Computed values

Within r2SCAN, Mg2Pd3Ga9 (space group C2/c, monoclinic) is found to have a calculated band gap of 0.0 eV.
Within r2SCAN, WRuPt4 (space group C2/m, monoclinic) is found to have a resistivity times mean free path along worst axis of 12.0 ×10⁻¹⁶ Ω m² and a spin polarisation of current of 5 %.
Within r2SCAN, LaMnGe3 (space group P63/mmc) is found to have a resistivity times mean free path along worst axis of 27.2 ×10⁻¹⁶ Ω m² and a spin polarisation of current of 38 %.
SrMg6Sn2 (space group P4/mmm) was studied in r2SCAN, where its shear modulus equals 25.2 GPa, its Young's modulus equals 62.6 GPa, its Poisson ratio equals 0.24, its density equals 3.37 g/cm³, its hydrostatic bulk modulus equals 40.7 GPa and its universal anisotropy index equals 0.12.
Within r2SCAN, La3Ni2Ge2 (space group Immm, orthorhombic) is found to have a density of 6.81 g/cm³, an energy above competing phases of 38 meV/atom, a cohesive energy of 4.81 eV/atom and a states at Fermi level of 0.81 per eV per atom.
TiTaRu2 (space group Fm-3m, cubic) was studied in PBEsol+DMFT at 600 K with a fixed double counting, where its magnetic ions' share of the states at the poorer edge of the gap by DMFT, taken as 0 if there is no gap or a wide band sets it equals 0.00 %.
Within r2SCAN, TaWPd6 (space group Pmm2) is found to have a states at the Fermi level of 0.54 per eV per atom.
Within r2SCAN+rVV10, Gd2I5 (space group P2_1/m, monoclinic) is found to have an electrons per atom (filled shells, Gd 5d) of 2.0, an electrons per atom (filled shells, Gd 4f) of 7.0, a band centre from the valence band top (filled shells, Gd 4f) of -6.53 eV, an electrons per atom (filled shells, I 5p) of 5.2 and a band centre from the valence band top (filled shells, I 5p) of -3.76 eV.